Calculated properties

r2SCAN+SOC gives holes in Zr3SnO8 in P-43m a maximum S²σ/τ at 300 K of 42 ×10¹⁰ W/(m K² s), a maximum S²σ/τ at 600 K of 57 ×10¹⁰ W/(m K² s) and a maximum S²σ/τ at 900 K of 62 ×10¹⁰ W/(m K² s).

HSE06+SOC gives electron transport in ordered Hf₀.₂₅Zr₀.₇₅O₂ in P-1, #2 a maximum S²σ/τ at 300 K of 8.1 ×10¹⁰ W/(m K² s), a maximum S²σ/τ at 600 K of 18 ×10¹⁰ W/(m K² s) and a maximum S²σ/τ at 900 K of 28 ×10¹⁰ W/(m K² s).

HSE06+SOC gives electrons in BaCa2PdO5 in Immm a max. power factor/τ (Seebeck magnitude ≥ 100 μV/K, T = 300 K) of 23 ×10¹⁰ W/(m K² s).

r2SCAN+SOC predicts that free holes in tetragonal SnF₂ has a maximum S²σ/τ at 300 K of 5.0 ×10¹⁰ W/(m K² s), a maximum S²σ/τ at 600 K of 14 ×10¹⁰ W/(m K² s) and a maximum S²σ/τ at 900 K of 24 ×10¹⁰ W/(m K² s).

r2SCAN+SOC gives holes in Na2PdC2 in P-3m1 (remark: The undoped crystal's own electrons and holes change the coefficient by 10 μV/K or more up to 10¹⁹ per cm³ at 900 K, and the second set's often at heavier doping and lower temperature too. Those values hang on the gap, and on giving electrons and holes the same relaxation time. r2SCAN usually makes a gap too narrow. HSE06 gives these bands a gap of 1.49 eV) a maximum S²σ/τ at 300 K of 48 ×10¹⁰ W/(m K² s), a maximum S²σ/τ at 600 K of 110 ×10¹⁰ W/(m K² s) and a maximum S²σ/τ at 900 K of 150 ×10¹⁰ W/(m K² s).

HSE06+SOC predicts that free holes in BaMg₂As₂O₈ in R-3, #148 has a maximum S²σ/τ at 300 K of 13 ×10¹⁰ W/(m K² s), a maximum S²σ/τ at 600 K of 22 ×10¹⁰ W/(m K² s) and a maximum S²σ/τ at 900 K of 23 ×10¹⁰ W/(m K² s).

HSE06+SOC gives free holes in Cs₂GeSe₄ in C2/m, #12 a maximum S²σ/τ at 300 K of 8.7 ×10¹⁰ W/(m K² s), a maximum S²σ/τ at 600 K of 16 ×10¹⁰ W/(m K² s) and a maximum S²σ/τ at 900 K of 19 ×10¹⁰ W/(m K² s).

HSE06+SOC predicts that free holes in Cd₂MgSe₂S in Cmc2₁, #36 has a maximum S²σ/τ at 300 K of 6.9 ×10¹⁰ W/(m K² s), a maximum S²σ/τ at 600 K of 18 ×10¹⁰ W/(m K² s) and a maximum S²σ/τ at 900 K of 31 ×10¹⁰ W/(m K² s).